Computed values

Task: estimate the r2SCAN result for Cr2MnSi6 (C222).
Answer: Bader partial charge averaged over Cr sites 0.44 e, Bader partial charge averaged over Mn sites 0.16 e and Bader partial charge averaged over Si sites -0.17 e

Q: What does r2SCAN give for Cu2NiGeSe4 (C2)?
A: The Bader partial charge averaged over Cu sites is 0.44 e, the Bader partial charge averaged over Ni sites is 0.59 e, the Bader partial charge averaged over Ge sites is 0.95 e and the Bader partial charge averaged over Se sites is -0.60 e.

Task: estimate the r2SCAN result for Y2Pd3CuSi4 (P-4m2).
Answer: Bader partial charge averaged over Y sites 1.77 e, Bader partial charge averaged over Pd sites -1.34 e, Bader partial charge averaged over Cu sites -0.26 e and Bader partial charge averaged over Si sites 0.18 e

Q: What does r2SCAN give for Sr5Ta4O15 (P-3c1)?
A: The Bader partial charge averaged over Sr sites is 1.64 e, the Bader partial charge averaged over Ta sites is 2.96 e and the Bader partial charge averaged over O sites is -1.34 e.